Simulation summary

Task: estimate the DFT (r2SCAN) result for chalcopyrite MgSiP2 (remark: signs depend on the cell's orientation).
Answer: second-harmonic coefficient (d14) 39.4 pm/V

Q: What does DFT (r2SCAN) give for V6Ca10O25 (P-6, no. 174) (remark: signs depend on the cell's orientation)?
A: The second-harmonic coefficient (d11) is -1.35 pm/V and the second-harmonic coefficient (d22) is 0.75 pm/V.

Q: What does DFT (r2SCAN) give for SnCuEr3S7 (P63, no. 173) (remark: signs depend on the cell's orientation)?
A: The second-harmonic coefficient (d33) is -4.28 pm/V and the second-harmonic coefficient (d31) is -3.94 pm/V.

Task: estimate the DFT (r2SCAN) result for Pd4Ti2HfSb4 (I-42m, no. 121) (remark: signs depend on the cell's orientation).
Answer: second-harmonic coefficient (d14) -52.5 pm/V